DFT results

Crystal, Symmetry, Method, Result
FeNi₂Si₃, "Pnma, No. 62", r2SCAN, unit cell volume 284.2 Å³; number of atoms in the cell 24; volume per atom 11.84 Å³
layered perovskite Sr₂MoO₄, -, SevenNet-l3i5 (machine-learned potential), unit cell volume 209.9 Å³; number of formula units Z 2; volume per atom 15.00 Å³
PdPt₂Ga₆, "P3̄m1, No. 164", PBEsol, conventional cell volume 155.1 Å³; number of formula units Z 1
Zr₉Zn₄O₃, "P6₃/mmc, No. 194", r2SCAN, unit cell volume (32 atoms) 529.3 Å³